DFT results

Formula  Symmetry  System  Functional  Result
Cd₃Si₂I₆F₈  P-3, trigonal  -  r²SCAN  crystal density 3.91 g/cm^3; decomposition energy (negative if stable) 12 meV atom⁻¹; atomisation energy per atom 3.52 eV/atom
SrGaMoO₅  C2/c, monoclinic  -  r2SCAN+U  crystal density 5.13 g/cm^3
CsFe₂F₆  C2/m, monoclinic  -  r2SCAN+U  crystal density 4.12 g/cm^3
Nb₃Pd₂Se₂S₄  R3m, rhombohedral  -  r²SCAN  crystal density 6.47 g/cm^3; decomposition energy (negative if stable) 100 meV atom⁻¹; atomisation energy per atom 4.95 eV/atom; total density of states (TDOS) at E_F 0.62 per eV per atom
In₂Al₃N₅  I-4m2, tetragonal  -  HSE  crystal density 5.168 g/cm^3; average nearest-neighbor distance ⟨d_NN⟩ 1.977 Å; lattice parameter along the a axis 3.258 Å; unit-cell parameter c 23.04 Å; mean bond length between the Al site and its 4 nearest neighbours 1.918 Å
Ca2RuGe2  C2/m  -  r2SCAN+rVV10  crystal density 5.07 g/cm^3; decomposition energy (negative if stable) 35 meV atom⁻¹; atomisation energy per atom 4.48 eV/atom; total density of states (TDOS) at E_F 0.54 per eV per atom
SnV₂S₆  C2/m, monoclinic  spins alternating (010) planes  r2SCAN+D3(BJ)  crystal density 3.861 g/cm^3; average nearest-neighbor distance ⟨d_NN⟩ 2.387 Å
Ag23InBAs7S32  Cm  -  HSE  crystal density 4.75 g/cm^3; decomposition energy (negative if stable) 22 meV atom⁻¹
Bi₃S₄  R-3m, rhombohedral  -  r2SCAN+D4  crystal density 6.79 g/cm^3; decomposition energy (negative if stable) 115 meV atom⁻¹; total density of states (TDOS) at E_F 0.32 per eV per atom
Sr₂RhSe₃F  P2₁/m, monoclinic  -  r²SCAN  crystal density 5.11 g/cm^3; decomposition energy (negative if stable) 159 meV atom⁻¹; atomisation energy per atom 4.45 eV/atom
Cu₂GeO₅  P1, triclinic  -  r²SCAN  crystal density 5.25 g/cm^3; decomposition energy (negative if stable) 43 meV atom⁻¹; atomisation energy per atom 4.26 eV/atom; total density of states (TDOS) at E_F 0.04 per eV per atom
ScNb₂O₂N₃  Cmcm, orthorhombic  -  r²SCAN  crystal density 4.87 g/cm^3; decomposition energy (negative if stable) 32 meV atom⁻¹; atomisation energy per atom 6.69 eV/atom